Simulation summary

Task: estimate the r2SCAN+U result for Li6CuCl8 (I4/mmm, No. 139).
Answer: computed energy band gap 1.32 eV

Task: estimate the HSE06 result for MgFe2RuC (P4/mmm, No. 123).
Answer: computed energy band gap 0.00 eV

Task: estimate the r²SCAN result for ScMoN2 (P3m1, No. 156).
Answer: computed energy band gap 0.00 eV

Q: What does HSE06 give for La2Ta2O7F2 (C2/m, No. 12)?
A: The computed energy band gap is 4.65 eV.

Q: What does r²SCAN give for Al2TeSe2 (I41md)?
A: The computed energy band gap is 2.93 eV.

Task: estimate the HSE06 result for CdZn4Te4Se (Imm2, No. 44).
Answer: computed energy band gap 1.89 eV

Task: estimate the r²SCAN result for VMoB3 (C2/m) (2 + 2 superlattice).
Answer: computed energy band gap 0.00 eV

Q: What does HSE06 give for La6PtN4 (Cmcm, No. 63)?
A: The computed energy band gap is 0.00 eV.

Q: What does HSE06 give for Li2IrO4 (C2/m, No. 12)?
A: The computed energy band gap is 1.07 eV.

Task: estimate the HSE06 result for PtSnO4 (Pmc21).
Answer: computed energy band gap 3.23 eV

Q: What does WC give for Si7Ge9 (P3m1) (+2.4% uniaxial strain along [0001], other dimensions held)?
A: The computed energy band gap is 0.00 eV.

Q: What does GW (G0W0 from r2SCAN) give for ordered Cd0.875Zn0.125Te (F-43m, No. 216)?
A: The computed energy band gap is 1.80 eV.

Q: What does HSE06 give for NaMoO2(AsO4) (Pca21, No. 29)?
A: The computed energy band gap is 4.22 eV.

Task: estimate the HSE06 result for Pd3TeO6 (R-3, No. 148).
Answer: computed energy band gap 0.79 eV

Task: estimate the r2SCANh result for Mg2SnSiN4 (I-42m, No. 121) ([100] axis strained uniaxially by -4.5%).
Answer: computed energy band gap 2.61 eV

Q: What does GW (G0W0 from r2SCAN) give for ordered Hg0.5Zn0.5Te (I-42d, No. 122)?
A: The computed energy band gap is 1.11 eV.